Calculated properties

crystal & space group & theory & result \\
\hline
Ti2Ni3Be & P63/mmc & DFT-r2SCAN & volume of the unit cell 141.7 Å³; number of formula units Z 2; volume per atom 11.81 Å³ \\
TaU$_2$ & P6/mmm, No. 191 & DFT-r2SCAN & cell volume V 57.41 Å³; number of atoms in the cell 3; volume per atom 19.14 Å³ \\
Al3As2Sb & P-3m1 & OFR2 & volume of the conventional unit cell (Z = 1) 118.5 Å³ \\
HfMgNa$_2$Te$_4$ & P2/m, No. 10 & DFT (LDA) & unit cell volume 217.0 Å³; number of atoms in the cell 8 \\